First-principles data

With DFT-r2SCAN, we obtain for CsKLiSb (P21/m) a conventional cell volume of 309.7 Å³ and a number of formula units Z of 2.
Calculations on monoclinic GaAsO₄·H₂O (C2/c) with DFT-r2SCAN yield a unit cell volume of 361.8 Å³ and a number of formula units Z of 4.
Calculations on orthorhombic CdInPS (Pmm2) with DFT-r2SCAN yield a unit cell volume of 102.8 Å³, a number of formula units Z of 1 and a volume per atom of 25.71 Å³.
With DFT-PBE, we obtain for monoclinic TiVSiGe (Cm) a unit cell volume (16 atoms) of 237.4 Å³ and a volume per atom of 14.84 Å³.
Calculations on hexagonal TiNb₂AlC₂ (P6₃/mmc) with PET-MAD-S 1.6 (machine-learned potential) yield a unit cell volume (12 atoms) of 156.4 Å³ and a volume per atom of 13.03 Å³.
With BEEF-vdW, we obtain for monoclinic W₄S₅Se₃ (Pm) (remark: doubtful: it relaxed to a cell whose proportions differ from the given one's by over 8%) a volume of the unit cell of 258.9 Å³ and a number of formula units Z of 1.
With HSE06+D3, we obtain for monoclinic Ga₁₆W₂O₂₄Se₃S (Cm) a conventional cell volume (92 atoms) of 1064 Å³.
Calculations on In3Al2P4As (Imm2) with PET-MAD-S 1.6 (machine-learned potential) yield a volume of the conventional unit cell of 480.0 Å³ and a number of formula units Z of 2.
With DFT-PBEsol, we obtain for In3Ga3N4Sb2 (Cm) a volume of the unit cell (24 atoms) of 425.9 Å³.
Calculations on orthorhombic Cs₂Mg₃SiAs₄ (C222) with DFT-r2SCAN yield a volume of the unit cell of 573.2 Å³ and a number of atoms in the cell of 20.
Calculations on BaNCSCl (P21/m) with DFT-PBE yield a volume of the conventional unit cell (Z = 2) of 242.7 Å³.
Calculations on half-Heusler HfCoBi with DFT (LDA) yield a cell volume (12 atoms) of 220.8 Å³ and a volume per atom of 18.40 Å³.
With DFT-PBEsol, we obtain for monoclinic ScInW₂N₆ (Pm) a conventional cell volume of 140.3 Å³ and a number of formula units Z of 1.
With DFT-r2SCAN, we obtain for 321 phase Nb₃CAs₂ a unit-cell volume of 185.0 Å³, a number of atoms in the cell of 12 and a volume per atom of 15.42 Å³.
Calculations on hexagonal IrPt₃Ag₄ (P6̄m2) with DFT-PBE yield a volume of the unit cell of 130.5 Å³ and a number of atoms in the cell of 8.
With DFT-PBE, we obtain for ZrSi3O8 (Cmmm) a unit-cell volume of 223.6 Å³ and a number of formula units Z of 2.